DFT results

| formula | symmetry | case | method | remark | result |
|---|---|---|---|---|---|
| TbBi2O4Br | P4/mmm | Bi vacancy | r²SCAN with HSE06 band edges | further charges may be stable | number of unpaired electrons in the +2 charge state 1; number of unpaired electrons in the +1 charge state 2; number of unpaired electrons in the -3 charge state 0.00 |
| ZrSi2O6 | C2/c | Co-for-Zr substitution | r²SCAN with HSE06 band edges | further charges may be stable | number of unpaired electrons in the 0 charge state 5; number of unpaired electrons in the -1 charge state 4; number of unpaired electrons in the -2 charge state 3 |